Au3In2Sn (Immm, no. 71) was studied in r2SCAN meta-GGA, where its CIELAB lightness equals 94, its redness (a*) equals -1, its b* (CIELAB color) equals -1 and its chroma (C*ab) equals 1.
Rb2Sn2BiP (P3m1, no. 156) was studied in r2SCAN+rVV10, where its CIELAB lightness equals 69, its redness (a*) equals -2, its b* (CIELAB color) equals 1 and its chroma (C*ab) equals 2.
Within r2SCAN meta-GGA, ordered PdSn0.25Ge0.75 (Pm, no. 6) is found to have a CIELAB lightness of 80, a redness (a*) of -1, a b* (CIELAB color) of 1 and a chroma (C*ab) of 2.
Within r2SCAN meta-GGA, La3Ga4Si2 (C2/m, no. 12) is found to have a CIELAB lightness of 74, a redness (a*) of 7, a b* (CIELAB color) of 6 and a chroma (C*ab) of 9.
Within r2SCAN meta-GGA, Dy4Ni13C4 (Cmmm) is found to have a CIELAB lightness of 77, a redness (a*) of 2, a b* (CIELAB color) of 3 and a chroma (C*ab) of 4.
Within r2SCAN+rVV10, La4Y3MgTe8 (R-3m, no. 166) is found to have a CIELAB lightness of 50, a redness (a*) of 15, a b* (CIELAB color) of 8 and a chroma (C*ab) of 17.
Zr2B (R3m, no. 160) was studied in r2SCAN meta-GGA, where its CIELAB lightness equals 78, its redness (a*) equals 5, its b* (CIELAB color) equals 2 and its chroma (C*ab) equals 5.
Ni2Au2Zn3 (C2/m, no. 12) was studied in r2SCAN meta-GGA, where its CIELAB lightness equals 79, its redness (a*) equals 0.00, its b* (CIELAB color) equals 2 and its chroma (C*ab) equals 2.
Y4PdSeS2 (P2/m, no. 10) was studied in r2SCAN meta-GGA, where its CIELAB lightness equals 68, its redness (a*) equals 1, its b* (CIELAB color) equals 5 and its chroma (C*ab) equals 5.
Na3PdAs3 (C2/m, no. 12) was studied in r2SCAN meta-GGA, where its CIELAB lightness equals 61, its redness (a*) equals -2, its b* (CIELAB color) equals 1 and its chroma (C*ab) equals 2.
Sr4MgIn (P4/mmm, no. 123) was studied in r2SCAN meta-GGA, where its CIELAB lightness equals 80, its redness (a*) equals 3, its b* (CIELAB color) equals 16 and its chroma (C*ab) equals 16.
Zr5Ru4Ir (P4/mmm) was studied in r2SCAN meta-GGA, where its CIELAB lightness equals 75, its redness (a*) equals 3, its b* (CIELAB color) equals 1 and its chroma (C*ab) equals 3.
LiBaAgAs2 (I-4m2) was studied in r2SCAN meta-GGA, where its CIELAB lightness equals 70, its redness (a*) equals -3, its b* (CIELAB color) equals 6 and its chroma (C*ab) equals 7.
Within r2SCAN meta-GGA, rutile PdO2 is found to have a CIELAB lightness of 64, a redness (a*) of -7, a b* (CIELAB color) of -7 and a chroma (C*ab) of 10.
Ti6O (Cmmm) was studied in r2SCAN meta-GGA, where its CIELAB lightness equals 81, its redness (a*) equals -1, its b* (CIELAB color) equals 2 and its chroma (C*ab) equals 3.
Within r2SCAN+rVV10, SrYSe2 (R-3m, no. 166) is found to have a CIELAB lightness of 33, a redness (a*) of 27, a b* (CIELAB color) of -5 and a chroma (C*ab) of 28.